DFT results

| crystal | space group | functional | remark | Wiedemann–Franz electronic thermal conductivity at room temperature [W/m·K] | K/G | compressional wave velocity [km s⁻¹] | shear-wave speed cs [km s⁻¹] | average elastic wave velocity vm [km s⁻¹] | Debye temperature (ΘD) [K] | minimum lattice contribution to the thermal conductivity [W/m·K] |
|---|---|---|---|---|---|---|---|---|---|---|
| intermetallic ScMgZr | I4mm | r²SCAN | metallic, and in good metals electrons carry most of the heat | 17 | 1.67 | 5.32 | 3.07 | 3.41 | 354 | 0.78 |